Computed values

Within r2SCAN, Cd_Al, Cd_Ga or Cd_In at the In0.5Al0.5P/In0.5Ga0.5P(001) interface (incorporated dose: 1.55x10^14 at/cm2) is found to have an energy relative to the main interface site (in place of Al, in the first atomic layer of In0.5Al0.5P) of 0.06 eV, an energy relative to the main interface site (in place of In, in the interior of In0.5Al0.5P) of 0.23 eV and an energy relative to the main interface site (in place of Al, in the interior of In0.5Al0.5P) of 0.11 eV.